hexagonal CsMgCl3
functional: PBE
conventional cell volume: 301.6 Å³
number of formula units Z: 2

MnH2P4O12 (P2_1/c, #14)
functional: r2SCAN+U
volume of the conventional unit cell (38 atoms): 447.3 Å³
volume per atom: 11.77 Å³

Sc3Pd2Zn3 (P-62m)
functional: MACE-MPA-0 (machine-learned potential)
conventional cell volume (Z = 1): 148.3 Å³

Ti4IrBi2 (I4/mcm, #140)
functional: r2SCAN
unit cell volume: 574.8 Å³
number of formula units Z: 4